First-principles data

Within DFT (r2SCAN), orthorhombic IrRu<sub>2</sub>V (space group Ama2) is found to have a states at Fermi level with spin-orbit coupling of 0.95 per eV per atom and a cohesive energy with spin-orbit coupling of 6.10 eV/atom.
Within DFT (r2SCAN), Sr on AlP(001) is found to have an interface energy of -1.12 J/m².
Sc8AsP3Te4 (space group R-3m) was studied in DFT (r2SCAN) (remark: metallic, and in good metals electrons carry most of the heat), where its bulk over shear modulus equals 1.48, its longitudinal sound speed equals 5.67 km/s, its transverse sound speed equals 3.38 km/s, its mean sound speed equals 3.74 km/s, its Debye temperature equals 397 K and its minimum lattice thermal conductivity equals 0.88 W/(m K).
Within DFT (r2SCAN), orthorhombic PdGeS (space group Pca2<sub>1</sub>) is found to have a formation energy of -0.5 eV/atom.
Within DFT (r2SCAN), monoclinic BaPd(NO<sub>2</sub>)<sub>4</sub>·H<sub>2</sub>O (space group P2<sub>1</sub>/c) is found to have an energy above hull of 90 meV/atom, a cohesive energy of 4.08 eV/atom and a density of 3.37 g/cm³.
cubic dicobalt silicide (Co<sub>2</sub>Si) (space group Fm-3m) (+2% (001) biaxial strain, out-of-plane dimension fixed) was studied in WC, where its density of states within about 0.2 eV of the Fermi level equals 1.503 states/eV per atom, its mean Fermi velocity equals 2.867 10⁵ m/s, its spin polarisation near the Fermi level equals -37.29 % and its largest spin moment on one atom equals 0.263 μB.
Within DFT (r2SCAN), monoclinic ZnCsPH<sub>4</sub>Br<sub>4</sub> (space group P2<sub>1</sub>/c) is found to have a density of 3.40 g/cm³, an energy above competing phases of -12 meV/atom and a cohesive energy of 2.65 eV/atom.
monoclinic magnesium dimolybdate (MgMo<sub>2</sub>O<sub>7</sub>) (space group P2<sub>1</sub>/c) was studied in DFT (r2SCAN), where its shear modulus equals 18 GPa and its Young's modulus equals 45 GPa.